Calculations on chromium nickel antimonide (CrNi5Sb) in P4/mmm with r2SCAN meta-GGA yield a chromium 3d density of states at the Fermi energy per eV per chromium atom of 0.95, a nickel 3d density of states at the Fermi energy per eV per nickel atom of 0.44, an antimony 5s density of states at the Fermi energy per eV per antimony atom of 0.067 and an antimony 5p density of states at the Fermi energy per eV per antimony atom of 0.15.
As measured, unstrained In2S3 (β, I41/amd) has a smallest direct gap of 2.03 eV (300 K, optical). With r2SCANh, we obtain for In2S3 in R-3c (+0.75% uniaxial strain along [0001]) a calculated minimum direct band gap of 1.823 eV.
Calculations on CrPSe4 in C2/m with r2SCAN+rVV10 yield an energy above the ground-state hull of 0.0 meV/atom, a crystal binding energy relative to isolated atoms of 3.44 eV/atom and a calculated density of 4.70 g/cc.
Calculations on cobalt vanadium sulfide (CoV2S4) in C2/m with r2SCAN meta-GGA yield a Co root mean square displacement (1D RMSD) at 0 K of 0.048 Å, a V root mean square displacement (1D RMSD) at 0 K of 0.042 Å and a S root mean square displacement (1D RMSD) at 0 K of 0.047 Å.
Calculations on rubidium thallium neptunium selenide (RbTlNpSe3) in P21/m with r2SCAN+rVV10 yield a calculated direct gap Eg^dir of 1.04 eV.
Calculations on calcium palladium oxide (CaPdO3) in P21/m with r2SCAN meta-GGA yield an energy above the ground-state hull of 0.0 meV/atom, a crystal binding energy relative to isolated atoms of 4.63 eV/atom and a calculated density of 5.72 g/cc.
With r2SCAN meta-GGA, we obtain for the Nb-Mn-Pd compound Nb2MnPd9 in P4/mmm a ΔHf of -0.42 eV/atom.
With r2SCAN+SOC, we obtain for NaPS3 in Immm a calculated energy band gap of 1.87 eV.
With r2SCAN meta-GGA, we obtain for magnesium cobalt phosphide (Mg2Co12P7) in P-6 a μ_0M_s of 0.20 T and a spin polarization P at the Fermi energy of 26 %.
With r2SCAN meta-GGA, we obtain for sodium barium lanthanum bromide (NaBaLaBr6) in P3 a lowest optical-branch frequency at the BZ center (negative for an imaginary mode) of 54.52 cm⁻¹, a ⟨ε∞⟩ of 3.662, a zero-frequency electronic refractive index (directional average) of 1.914 and an optical birefringence (extraordinary minus ordinary) of 0.044.
With r2SCAN meta-GGA, we obtain for CsAs4F13 in I-4 a maximum Pockels coefficient r_max of 17.9 pm/V, a maximum electro-optic figure of merit n³r of 60.4 pm/V and a largest n³r divided by the dielectric constant along the field of 4.71 pm/V.
Calculations on the Hf-Co-Bi compound Hf6CoBi2 in P-62m with r2SCAN meta-GGA yield a ΔHf of -0.27 eV/atom.
With HSE06 hybrid DFT, we obtain for indium gallium aluminum nitride (InGa3Al2N6) in C222 a calculated minimum direct band gap of 3.020 eV.
With HSE06+D3, we obtain for TiSeS4 in P2/m a calculated minimum direct band gap of 1.094 eV, a Voigt–Reuss–Hill shear modulus of 23.35 GPa, a Young's modulus (Voigt–Reuss–Hill average) of 56.73 GPa and a νH of 0.215.
Calculations on copper zinc fluoride (CuZnF5) in P21/c with HSE06 hybrid DFT yield an ε∞ of 3.21, a real part of the refractive index of 1.79, an optical birefringence of 0.060, a sub-bandgap reflectance of 0.080 and an electronic polarisability of 8.16 Å³ per formula unit.
With r2SCAN meta-GGA, we obtain for Ti2FeIr2CuGa2 in P-4m2 (-1% biaxial strain in the (001) plane) a DOS within ~0.2 eV of EF of 0.378 states/eV per atom, a spin polarization P close to the Fermi level of 14.77 % and a largest local spin magnetic moment μ_spin of 1.966 μB.
Calculations on a Se substitutional on S in Nb2PS10 in P21212 (4c site (0.17, 0.11, 0.6)) with r2SCAN+rVV10 with HSE06 band edges yield a no. of unpaired electrons for defect charge 0 of 0.00, a no. of unpaired electrons for defect charge -1 of 1 and a no. of unpaired electrons for defect charge -2 of 0.00.
Calculations on strontium ruthenium oxide (Sr3RuO6) in R-3 with r2SCAN meta-GGA yield a plasma frequency of 0.75 eV, a √⟨v_F²⟩ of 0.80 ×10⁵ m/s, a bulk resistivity × electron mean free path of 75.7 ×10⁻¹⁶ Ω m², a min. plasma freq. of 0.49 eV, an ωp,max of 0.85 eV and a ρλ along the most favorable axis of 60.6 ×10⁻¹⁶ Ω m².
With r2SCAN meta-GGA, we obtain for the Ti-Nb-Au compound Ti4NbAu3 in P4/mmm a principal component of the electric field gradient at the niobium site of 9.06 ×10²¹ V/m², an EFG asymmetry (Nb) of 0.00, a size of the Nb NMR quadrupolar coupling CQ of 70.1 MHz and a highest NQR transition frequency for Nb of 11.7 MHz.
Calculations on magnesium manganese phosphide (MgMnP) in P4/nmm with r2SCAN meta-GGA yield a shear elastic modulus of 55.3 GPa, an E of 131 GPa, a Poisson ratio (ν) of 0.18, a calculated density of 3.95 g/cc, a K of 68.1 GPa and an AU of 0.12.
With HSE06 hybrid DFT, we obtain for lithium lead plutonium selenide (Li2PbPuSe4) in P2/m a calculated direct gap Eg^dir of 0.52 eV.
With r2SCAN shifted to the HSE06 gap, we obtain for Hf2ON2 in P1 a refractive index n for 589 nm light polarised almost normal to the a–b plane of 2.70, a nb(589 nm) of 2.77 and a refractive index at 589 nm for light polarized at 3° to a of 3.06.
With r2SCAN+rVV10, we obtain for the As2SO6 homobilayer an energy per unit area required to separate the layers of 0.331 J/m^2, an interfacial shear stiffness of 25.8 GPa/nm and an interlayer gap between outermost atomic planes of 1.30 Å.
With r2SCAN meta-GGA, we obtain for thorium gold silicide (ThAu2Si2) in I4/mmm an EFG asymmetry (Th) of 0.00 and an EFG asymmetry (Si) of 0.00.
With r2SCAN+rVV10, we obtain for the Rb-Na-Ba-Bi compound Rb2Na2BaBi2 in R-3m a principal component of the electric field gradient at the bismuth site of 1.69 ×10²¹ V/m², an EFG asymmetry (Bi) of 0.00, a size of the Bi NMR quadrupolar coupling CQ of 17.3 MHz and a highest NQR transition frequency for Bi of 2.88 MHz.
With r2SCAN meta-GGA, we obtain for SrPt3Ag2 in P6/mmm a ΔHf of -0.47 eV/atom.
With r2SCAN meta-GGA, we obtain for thorium ruthenium boride (ThRu4B4) in I41/acd a thorium 6d density of states at the Fermi energy per eV per thorium atom of 0.068, a thorium 5f density of states at the Fermi energy per eV per thorium atom of 0.049, a ruthenium 4d density of states at the Fermi energy per eV per ruthenium atom of 0.18 and a boron 2p density of states at the Fermi energy per eV per boron atom of 0.053.
With r2SCAN+rVV10 with HSE06 band edges, we obtain for P21/c TlAsS2(001)/Fm-3m CaSe(100) a VBO (TlAsS2 relative to CaSe) of -0.14 eV and a CBO (TlAsS2 relative to CaSe) of -0.84 eV.
With DFT (PBEsol), we obtain for potassium thallium tantalum oxide (KTl2TaO4) in Cm (remark: without LO-TO splitting) a top zone-centre optical mode of 834 cm⁻¹.
Calculations on zinc gallium tin arsenide (ZnGaSnAs3) in Imm2 with HSE06 hybrid DFT yield a calculated minimum direct band gap of 0.501 eV and an orientationally averaged effective hole mass (harmonic average) of 0.085 m_e.
Calculations on the Ru-Ni-Zn compound RuNiZn2 in P4/mmm (lattice fixed to that of FeNiZn2) with HSE06 hybrid DFT yield a calculated energy band gap of 0.00 eV.
With DFT (PBEsol), we obtain for cobalt chromium nitride (CoCrN2) in P-4m2 a magnetic moment per atom of 0.23 Bohr magnetons per atom.